Task: estimate the PBE result for Ba3VO5 [I4/mcm, tetragonal].
Answer: volume of the unit cell (36 atoms) 646.3 Å³

Q: What does PET-MAD-S 1.6 (machine-learned potential) give for AgCNTe [Cm, monoclinic]?
A: The unit-cell volume is 236.0 Å³ and the number of atoms in the cell is 8.

Q: What does r2SCAN give for Sc5Sn3Si [P6_3/mcm, hexagonal]?
A: The cell volume is 394.0 Å³ and the number of formula units Z is 2.

Q: What does r2SCAN give for Li6AsSeI [P63mc]?
A: The unit-cell volume is 367.7 Å³ and the number of formula units Z is 2.

Task: estimate the HSE06 result for YScSbAsO8 [I-4m2, tetragonal].
Answer: cell volume V 312.2 Å³, number of atoms in the cell 24 and volume per atom 13.01 Å³

Task: estimate the MACE-MPA-0 (machine-learned potential) result for Nb2Se5 [Pmm2, orthorhombic].
Answer: unit cell volume (14 atoms) 377.8 Å³

Q: What does PET-MAD-S 1.6 (machine-learned potential) give for YZrSn2 [Pm, monoclinic]?
A: The cell volume V (4 atoms) is 100.8 Å³.

Task: estimate the r2SCAN result for Eu3NbN4 [Fmm2, orthorhombic].
Answer: volume of the unit cell (Z = 4) 501.4 Å³ and volume per atom 15.67 Å³

Q: What does r2SCAN+U give for BaMn2O3 [Immm, orthorhombic]?
A: The conventional cell volume is 170.4 Å³ and the number of formula units Z is 2.

Task: estimate the PBEsol result for ordered Hf0.5Zr0.5Se2 [P-4m2, tetragonal].
Answer: unit-cell volume (6 atoms) 138.5 Å³

Task: estimate the PBEsol result for Ag2HgSnSe3S [Cm].
Answer: unit cell volume (Z = 2) 422.6 Å³

Task: estimate the SOGGA result for Ta3Co [P4/mmm, tetragonal].
Answer: unit-cell volume 62.73 Å³ and number of formula units Z 1